Simulation summary

- K$_{7}$(O$_{2}$)$_{6}$Cl (space group R$\bar{3}$): DFT (r2SCAN) formation energy per atom -1.03 eV atom⁻¹
- Am2O2(SO4) (space group C2/c): DFT (r2SCAN) formation energy per atom -2.60 eV atom⁻¹